Calculated properties

* tetragonal AlTaO₄ (I4₁md, tetragonal), v_Al, at the defect's most favorable μ limit: r2SCAN with HSE06 band edges E_form (E_F at midgap) 2.20 eV
* rosiaite-type CaSb₂O₆, v_Sb, at the defect's most favorable μ limit: r2SCAN with HSE06 band edges E_form (E_F at midgap) 9.16 eV
* orthorhombic Te₂SO₇ (Pmn2₁, orthorhombic), C_O, Wyckoff position 4b at (0.24, 0.91, 0.87), most favourable chemical potential limit for the defect: r2SCAN+rVV10 with HSE06 band edges (remark: further charges may be stable) E_form (E_F at midgap) 4.12 eV
* cubic BiRhS (P2₁3, cubic), v_Rh, at the defect's most favorable μ limit: r2SCAN with HSE06 band edges (remark: further charges may be stable) E_form (E_F at midgap) 1.81 eV
* AlICl6 (P21), Cl vacancy, site 2a at 0.2 0.04 0.32, in equilibrium with the phases into which the crystal would decompose: r2SCAN+rVV10 with HSE06 band edges E_form (E_F at midgap) 0.88 eV
* cubic Ga₃AlN₄ (P4̄3m, cubic), v_Al, at the defect's most favorable μ limit: r2SCAN with HSE06 band edges E_form (E_F at midgap) 7.64 eV
* B4 MgSe, Br_Se, at the defect's most favorable μ limit: r2SCAN+rVV10 with HSE06 band edges E_form (E_F at midgap) -0.22 eV
* AgScP2S6 (P-31c), S vacancy, in the growth that favours it most: r2SCAN+rVV10 with HSE06 band edges E_form (E_F at midgap) 1.11 eV
* Mg4P6N12S (I-43m), Al on Mg's site, in the growth that favours it most: r2SCAN with HSE06 band edges E_form (E_F at midgap) 0.49 eV
* rhombohedral Bi₂GeSe₄ (R3̄m, rhombohedral), v_Bi, at the defect's most favorable μ limit: r2SCAN+rVV10 with HSE06 band edges (remark: further charges may be stable) E_form (E_F at midgap) 0.49 eV
* Rb2PbO3 (Pnma), O vacancy, site 8d at 0.01 0.12 0.73, in the growth that favours it most: r2SCAN with HSE06 band edges (remark: further charges may be stable) E_form (E_F at midgap) 0.79 eV
* BaHfF6 (Cmme), S on F's site, site 8m at 0 0.07 0.16, in the growth that favours it most: r2SCAN with HSE06 band edges (remark: further charges may be stable) E_form (E_F at midgap) 2.48 eV
* monoclinic YBiSe₃ (P2₁/m, monoclinic), F_Se, site 2e, (x, y, z) = (0.98, 0.25, 0.66), μ limit with the lowest defect E_form: r2SCAN+rVV10 with HSE06 band edges (remark: further charges may be stable) E_form (E_F at midgap) 0.95 eV
* trigonal BaMg₂P₂ (P3̄m1, trigonal), Baᵢ, at the defect's most favorable μ limit: r2SCAN+rVV10 with HSE06 band edges (remark: further charges may be stable) E_form (E_F at midgap) 2.05 eV
* SrCa2Te3 (Immm), N on Te's site, site 4j at 0.5 0 0.17, in the growth that favours it most: r2SCAN+rVV10 with HSE06 band edges E_form (E_F at midgap) 2.15 eV
* monoclinic CdSiAsP (Cc, monoclinic), Hᵢ, at the defect's most favorable μ limit: r2SCAN with HSE06 band edges E_form (E_F at midgap) 1.57 eV